Calculated properties

Q: What does LDA give for ZrCaN2 (R-3m, #166)?
A: The total magnetic moment is 0.00 μB per formula unit.

Q: What does r2SCAN+rVV10 give for Dy4B7N7Cl12 (P3, #143) (remark: 4f moments left out)?
A: The net moment is 0.00 μB/formula unit.

Q: What does r2SCAN+rVV10 give for KAlC2N4 (Pnma, #62)?
A: The magnetic moment is 0.00 μB per formula unit.

Q: What does r2SCAN give for PaDyN2 (R-3m, #166) (remark: 4f moments left out)?
A: The total magnetic moment per formula unit is 0.00 μB.

Task: estimate the PBE result for VO2 (Fd-3m, #227).
Answer: net moment per formula unit 1.0 μB

Q: What does revTPSS give for Ni3Fe2 (P-3m1, #164) (remark: another spin order may be lower)?
A: The total spin moment per formula unit is 7.23 μB.

Task: estimate the r2SCAN+U result for Ti3Mn2N5 (P4/mmm, #123).
Answer: total spin moment per formula unit 1.98 μB

Q: What does r2SCAN give for MoBa2O4 (I4/mmm, #139)?
A: The magnetic moment per formula unit is 0.00 μB.